Simulation summary

When PbCd5Se6 (C2/m, #12) is calculated with r2SCAN, the volume of the conventional unit cell is 575.3 Å³ and the number of atoms in the cell is 24.
We ran optB86b-vdW on Zn2ScAlS5 (R3m, #160) and found that its volume of the conventional unit cell (hexagonal axes, Z = 3) is 541.4 Å³ and its volume per atom is 20.05 Å³.
When Cd5STe3Se (Cm, #8) is calculated with PBEsol, the volume of the conventional unit cell is 489.8 Å³, the number of formula units Z is 2 and the volume per atom is 24.49 Å³.
When SrFeRuO6 (P312, #149) is calculated with r2SCAN, the volume of the conventional unit cell is 117.6 Å³ and the number of formula units Z is 1.
We ran PBEsol on Ti6SnPb (Amm2, #38) and found that its volume of the conventional unit cell is 282.0 Å³ and its number of formula units Z is 2.
We ran r2SCAN+rVV10 on NaPb2GdTe4 (I4/mmm, #139) and found that its volume of the conventional unit cell (16 atoms) is 526.7 Å³ and its volume per atom is 32.92 Å³.
When NaNiCrF6 (P42nm) is calculated with PBE+U, the volume of the conventional unit cell (Z = 2) is 223.0 Å³ and the volume per atom is 12.39 Å³.
We ran r2SCAN on Sm3Er3Tl2 (Im-3m, #229) and found that its volume of the conventional unit cell (32 atoms) is 917.4 Å³.
We ran r2SCAN on MnTi4N5 (I4/mmm, #139) and found that its volume of the conventional unit cell (20 atoms) is 189.6 Å³.
We ran SCAN on ordered Mg0.5Cd0.5O (Pmmn, #59) and found that its volume of the conventional unit cell is 89.73 Å³ and its number of atoms in the cell is 8.
When CsNaMnTe2 (I-4m2, #119) is calculated with PET-OMat-S (machine-learned potential), the volume of the conventional unit cell (Z = 2) is 365.2 Å³.
We ran r2SCAN+rVV10 on OsIrGeAs3 (Pm, #6) and found that its volume of the conventional unit cell is 101.6 Å³ and its number of formula units Z is 1.
We ran PBE on Zr5SnBi2 (C2/c, #15) and found that its volume of the conventional unit cell (Z = 4) is 754.9 Å³ and its volume per atom is 23.59 Å³.
When NaNi3O6 (Cmcm, #63) is calculated with r2SCAN+U, the volume of the conventional unit cell (Z = 4) is 461.2 Å³.
We ran r2SCAN on La5PtSi4 (Cmcm, #63) and found that its volume of the conventional unit cell (40 atoms) is 1037 Å³ and its volume per atom is 25.93 Å³.
We ran PBEsol on WAlB4 (P6/mmm, #191) and found that its volume of the conventional unit cell is 51.46 Å³, its number of formula units Z is 1 and its volume per atom is 8.577 Å³.